Simulation summary

compound  symmetry  functional  result
Nb2Pb3O8  R-3m  TM  cell volume V (hexagonal axes, 39 atoms) 619.4 Å³; volume per atom 15.88 Å³
Au2Rb2SeS5  C2  HSE06 hybrid DFT  unit cell volume 627.0 Å³; number of formula units Z 2; volume per atom 31.35 Å³
Ir  -  DFT (PBE)  unit cell volume 58.10 Å³; number of atoms in the cell 4; volume per atom 14.52 Å³
VF3  Cmcm  r2SCAN meta-GGA  cell volume (Z = 12) 707.5 Å³; volume per atom 14.74 Å³
YLa4Si2O12  Cm  DFT (PBEsol)  cell volume 519.0 Å³; number of atoms in the cell 38
Nb3As2  P4/m  BEEF-vdW  volume of the unit cell 348.8 Å³; number of atoms in the cell 20
Mg3ZnO4  R-3m  rigid-ion Morse (force field)  cell volume (hexagonal axes, 24 atoms) 225.7 Å³
Sc2Sr3P4  C2/c  r2SCAN meta-GGA  unit-cell volume 998.6 Å³; number of formula units Z 4
SnTiSr2O6  P4/mmm  revPBE  unit-cell volume (Z = 1) 134.2 Å³; volume per atom 13.42 Å³
MAX-phase GaTi2C  -  DFT (PBE)  unit-cell volume (Z = 2) 110.4 Å³
HoY2Co9Al6  P6/mmm  DFT (PBE)  cell volume 266.4 Å³; number of formula units Z 1
C20H10N4O2  P-1  r²SCAN+rVV10  unit cell volume (36 atoms) 350.5 Å³; volume per atom 9.737 Å³
Sc2BaO4  Cmcm  PBE0  unit cell volume (Z = 4) 375.8 Å³
UCa3Si2O10  C2/m  HSE06 hybrid DFT  cell volume (Z = 6) 1245 Å³
Cu2RbI3  Pnma  r2SCAN meta-GGA  volume of the unit cell (Z = 4) 829.6 Å³
Sc2HfNi4Ge2Si2  Immm  r2SCAN meta-GGA  unit cell volume 314.8 Å³; number of formula units Z 2
Cu2CaP2  I4/mmm  DFT (PBEsol)  conventional cell volume 151.9 Å³; number of formula units Z 2
Si8GeC5Sn2  Cm  GFN1-xTB (tight binding)  unit cell volume 502.2 Å³; number of atoms in the cell 32
OsTiTe  F-43m  DFT (PBEsol)  unit-cell volume (Z = 4) 226.2 Å³
PbSb2O6  P-31m  AM05  unit cell volume (9 atoms) 134.0 Å³
Ga2MgTe4  C2  MACE-MPA-0+D3(BJ) (machine-learned potential)  cell volume V 442.8 Å³; number of atoms in the cell 14; volume per atom 31.63 Å³
Sn6AuNi3  R-3m  r2SCAN meta-GGA  conventional cell volume (hexagonal axes, Z = 3) 595.8 Å³
VBaKO4  Pnma  r2SCAN meta-GGA  conventional cell volume (28 atoms) 475.4 Å³; volume per atom 16.98 Å³
ULiO3  R3c  r²SCAN+U  volume of the unit cell (hexagonal axes, 30 atoms) 384.3 Å³